triclinic YLaSiGeO7 (No. 1) was studied in PBEsol, where its volume of the unit cell (Z = 1) equals 155.5 Å³ and its volume per atom equals 14.13 Å³.
orthorhombic Y2SeO5 (No. 39) was studied in rVV10, where its unit cell volume equals 942.0 Å³, its number of formula units Z equals 8 and its volume per atom equals 14.72 Å³.
tetragonal CoIrSi4 (No. 123) was studied in PET-OMat-S (machine-learned potential), where its unit cell volume equals 85.29 Å³, its number of atoms in the cell equals 6 and its volume per atom equals 14.22 Å³.
rhombohedral CsKSBr3I3 (No. 160) was studied in LDA, where its unit-cell volume (hexagonal axes, 27 atoms) equals 901.6 Å³.
Within r2SCAN, monoclinic Tl2Ca3O6 (No. 12) is found to have a volume of the conventional unit cell (Z = 2) of 328.9 Å³ and a volume per atom of 14.95 Å³.
monoclinic BiTe2 (No. 12) was studied in PET-OMAD-S+D3(BJ) (machine-learned potential), where its volume of the unit cell equals 729.6 Å³ and its number of atoms in the cell equals 24.
Within r2SCAN+rVV10, orthorhombic C3H3Cu3I3N3 (No. 62) is found to have a volume of the unit cell of 1035 Å³, a number of atoms in the cell of 60 and a volume per atom of 17.25 Å³.
monoclinic RbIrO4 (No. 15) was studied in r2SCAN, where its volume of the conventional unit cell (24 atoms) equals 436.6 Å³ and its volume per atom equals 18.19 Å³.
Within MACE-MPA-0 (machine-learned potential), tetragonal Sr2MgRhO6 (No. 87) (remark: not the ground state) is found to have a unit-cell volume of 253.9 Å³ and a number of formula units Z of 2.
Within r2SCAN, α-PbO2 is found to have a cell volume V of 164.4 Å³ and a number of atoms in the cell of 12.
Within HSE06, cubic Li3TaO4 (No. 217) is found to have a unit cell volume (Z = 8) of 594.7 Å³.
Within SevenNet-l3i5 (machine-learned potential), orthorhombic Mg2ZnCdHf2O8 (No. 44) is found to have a cell volume of 352.9 Å³, a number of formula units Z of 2 and a volume per atom of 12.60 Å³.
Within r2SCAN+rVV10, hexagonal LiVS2 (No. 194) is found to have a cell volume V of 117.5 Å³, a number of atoms in the cell of 8 and a volume per atom of 14.69 Å³.
Within TPSS, simple hexagonal Sn is found to have a cell volume V of 27.63 Å³ and a number of atoms in the cell of 1.
cubic Tl2WBr6 (No. 225) was studied in LDA, where its unit cell volume (36 atoms) equals 975.2 Å³.
orthorhombic Fe5CoB6 (No. 38) was studied in PET-OMat-S (machine-learned potential), where its volume of the unit cell (Z = 2) equals 190.5 Å³.